Computed values

| Compound | Symmetry | Method | Result |
|---|---|---|---|
| TiMoCo | Ima2 | PET-OMat-S (machine-learned potential) | cell volume 170.1 Å³; number of formula units Z 4 |
| Li₄Au₂GePb | R3m, #160 | PBE | cell volume (hexagonal axes) 409.7 Å³; number of formula units Z 3 |